Calculated properties

Calculations on OsK2NCl5 in No. 62 with DFT (r2SCAN) yield a n(K 3p) per atom summed over filled states of 6.0, a normalized first moment of the occupied K 3p projected density of states about the VBM of -12.37 eV, a n(Os 5d) per atom summed over filled states of 5.7, a normalized first moment of the occupied Os 5d projected density of states about the VBM of -4.00 eV, a n(N 2p) per atom summed over filled states of 3.3 and a normalized first moment of the occupied N 2p projected density of states about the VBM of -4.04 eV.
Calculations on HgAsF6Cl in No. 5 with DFT (r2SCAN) yield a n(Hg 5d) per atom summed over filled states of 9.9, a normalized first moment of the occupied Hg 5d projected density of states about the VBM of -4.43 eV, a n(As 4s) per atom summed over filled states of 0.6, a normalized first moment of the occupied As 4s projected density of states about the VBM of -9.46 eV, a n(As 4p) per atom summed over filled states of 0.9 and a normalized first moment of the occupied As 4p projected density of states about the VBM of -5.67 eV.
Calculations on PtNi4Mn in No. 65 with DFT (r2SCAN) yield a n(Mn 3d) per atom summed over filled states of 5.6, a mean energy of the filled manganese 3d states measured from the Fermi level of -2.75 eV, a n(Ni 3d) per atom summed over filled states of 8.8, a mean energy of the filled nickel 3d states measured from the Fermi level of -2.11 eV, a n(Pt 5d) per atom summed over filled states of 9.1 and a mean energy of the filled platinum 5d states measured from the Fermi level of -3.97 eV.
Calculations on CoBiLi4O6 in No. 5 with r²SCAN+U yield a n(O 2p) per atom summed over filled states of 5.1 and a normalized first moment of the occupied O 2p projected density of states about the VBM of -2.31 eV.
With DFT (r2SCAN), we obtain for Ba2Au6GaAl in C2/m a n(Ga 4p) per atom summed over filled states of 2.8, a mean energy of the filled gallium 4p states measured from the Fermi level of -3.33 eV, a n(Al 3p) per atom summed over filled states of 2.8 and a mean energy of the filled aluminum 3p states measured from the Fermi level of -3.39 eV.
With r²SCAN+U, we obtain for Co2Ag2GeO6 in No. 12 a n(Ge 4p) per atom summed over filled states of 0.9, a normalized first moment of the occupied Ge 4p projected density of states about the VBM of -5.47 eV, a n(O 2p) per atom summed over filled states of 5.0 and a normalized first moment of the occupied O 2p projected density of states about the VBM of -3.70 eV.
With r²SCAN+U, we obtain for Ti3MnCaSr3O12 in No. 28 a n(Mn 3d) per atom summed over filled states of 4.8, a normalized first moment of the occupied Mn 3d projected density of states about the VBM of -4.14 eV, a n(Ti 3d) per atom summed over filled states of 1.9, a normalized first moment of the occupied Ti 3d projected density of states about the VBM of -3.34 eV, a n(O 2p) per atom summed over filled states of 5.1 and a normalized first moment of the occupied O 2p projected density of states about the VBM of -2.28 eV.
Calculations on HfMgY2 in No. 123 with DFT (r2SCAN) yield a n(Y 4d) per atom summed over filled states of 2.3, a mean energy of the filled yttrium 4d states measured from the Fermi level of -1.21 eV, a n(Hf 5d) per atom summed over filled states of 2.9 and a mean energy of the filled hafnium 5d states measured from the Fermi level of -1.02 eV.